First-principles data

Formula	Symmetry	Functional	Result
orthorhombic Mg3Hf3NiPd5	Cmm2, no. 35	PBEsol	conventional cell volume (Z = 2) 403.0 Å³
HfZr7	Immm	r²SCAN	conventional cell volume 369.8 Å³; number of formula units Z 2; volume per atom 23.11 Å³
β-NiZn	Pm-3m, no. 221	PBEsol	conventional cell volume 22.88 Å³; number of atoms in the cell 2; volume per atom 11.44 Å³
monoclinic Lu2PdPtP2	Cm, no. 8	r²SCAN	conventional cell volume (12 atoms) 216.9 Å³
tetragonal Ba4CrF10	I4, no. 79	r²SCAN+U	conventional cell volume 602.4 Å³; number of atoms in the cell 30
orthorhombic hafnium germanate	Cmmm, no. 65	PET-OMat-S (machine-learned potential)	conventional cell volume (Z = 2) 135.1 Å³; volume per atom 11.26 Å³
quaternary Heusler CrFeCoGe	F-43m	WC	conventional cell volume 181.7 Å³; number of formula units Z 4; volume per atom 11.35 Å³
rhombohedral Zn3InAlS6	R3, no. 146	PET-OMat-S (machine-learned potential)	conventional cell volume (hexagonal axes) 731.1 Å³; number of atoms in the cell 33; volume per atom 22.15 Å³